First-principles data

glassy HfO₂–Sc₂O₃–ZrO₂–SiO₂ (64.5 mol% HfO₂, 9.3 mol% Sc₂O₃, 16.4 mol% ZrO₂, 9.8 mol% SiO₂) was studied in r2SCAN+rVV10 (remark: a learned potential made the glass), where its constant-volume specific heat (harmonic approximation, 100 K) equals 0.135 kJ/(kg K), its constant-volume specific heat (harmonic approximation, 150 K) equals 0.207 kJ/(kg K), its constant-volume specific heat (harmonic approximation, 200 K) equals 0.263 kJ/(kg K), its constant-volume specific heat (harmonic approximation, 250 K) equals 0.306 kJ/(kg K), its constant-volume specific heat (harmonic approximation, 300 K) equals 0.338 kJ/(kg K) and its constant-volume specific heat (harmonic approximation, 400 K) equals 0.378 kJ/(kg K).
Within r2SCAN+rVV10, glassy ZrO₂–SiO₂–Al₂O₃ (74.6 mol% ZrO₂, 21.8 mol% SiO₂, 3.6 mol% Al₂O₃) (remark: a learned potential made the glass) is found to have a constant-volume specific heat (harmonic approximation, 100 K) of 0.188 kJ/(kg K), a constant-volume specific heat (harmonic approximation, 150 K) of 0.299 kJ/(kg K), a constant-volume specific heat (harmonic approximation, 200 K) of 0.387 kJ/(kg K), a constant-volume specific heat (harmonic approximation, 250 K) of 0.454 kJ/(kg K), a constant-volume specific heat (harmonic approximation, 300 K) of 0.504 kJ/(kg K) and a constant-volume specific heat (harmonic approximation, 400 K) of 0.571 kJ/(kg K).
Within r2SCAN+rVV10, glassy SiO₂–Al₂O₃ (83 mol% SiO₂, 17 mol% Al₂O₃) (remark: a learned potential made the glass) is found to have a constant-volume specific heat (harmonic approximation, 100 K) of 0.263 kJ/(kg K), a constant-volume specific heat (harmonic approximation, 150 K) of 0.418 kJ/(kg K), a constant-volume specific heat (harmonic approximation, 200 K) of 0.549 kJ/(kg K), a constant-volume specific heat (harmonic approximation, 250 K) of 0.659 kJ/(kg K), a constant-volume specific heat (harmonic approximation, 300 K) of 0.750 kJ/(kg K) and a constant-volume specific heat (harmonic approximation, 400 K) of 0.888 kJ/(kg K).